Nb4Ir3Pt in P2/m, at 7.5 GPa by r2SCAN -> density of states within about 0.2 eV of the Fermi level 0.747 states/eV per atom